DFT results

compound  symmetry  theory  result
Ca₄Au₃Sn  R3̄m  r²SCAN  nearest neighbours (Ca–Au) 3.10 Å; nearest neighbours (Ca–Sn) 3.20 Å
ZnMn₄O₈  R3̄m  r2SCAN+U  nearest neighbours (Mn–O) 1.91 Å; nearest neighbours (Zn–O) 2.11 Å
Cs2KRhOF5  I4mm  r²SCAN  nearest neighbours (Rh–O) 1.83 Å; nearest neighbours (Rh–F) 1.98 Å; nearest neighbours (K–F) 2.56 Å; nearest neighbours (Cs–F) 3.22 Å
Co2Zn  Cmcm  r²SCAN  nearest neighbours (Co–Co) 2.36 Å; nearest neighbours (Co–Zn) 2.47 Å
LaNi₂Cu  R3m  r²SCAN  nearest neighbours (Ni–Ni) 2.39 Å; nearest neighbours (Ni–Cu) 2.42 Å; nearest neighbours (La–Ni) 2.77 Å
PbMn₅Cl₁₂  C2/m  r2SCAN+U+rVV10  nearest neighbours (Mn–Cl) 2.54 Å; nearest neighbours (Pb–Cl) 2.85 Å
AgBiZnO₄  Imma  r²SCAN  nearest neighbours (Bi–O) 2.09 Å; nearest neighbours (Zn–O) 2.10 Å; nearest neighbours (Ag–O) 2.24 Å
orthorhombic PdGe  -  r²SCAN  nearest neighbours (Pd–Ge) 2.49 Å
Ba₃ScSb₂O₉  P3̄m1  r²SCAN  nearest neighbours (Sb–O) 2.01 Å; nearest neighbours (Sc–O) 2.12 Å; nearest neighbours (Ba–O) 2.93 Å
Na4Al3Cr(P2O7)4  P1  r2SCAN+U  nearest neighbours (P–O) 1.50 Å; nearest neighbours (Al–O) 1.85 Å; nearest neighbours (Cr–O) 1.93 Å; nearest neighbours (Na–O) 2.30 Å
C₆H₁₃N₃O₉S₂  P1̄  r2SCAN+rVV10  nearest neighbours (H–N) 1.03 Å; nearest neighbours (H–O) 1.03 Å; nearest neighbours (C–H) 1.08 Å; nearest neighbours (C–O) 1.22 Å; nearest neighbours (C–C) 1.38 Å; nearest neighbours (O–S) 1.44 Å
RbGaAs  C2/m  r2SCAN+rVV10  nearest neighbours (Ga–As) 2.55 Å; nearest neighbours (Rb–As) 3.23 Å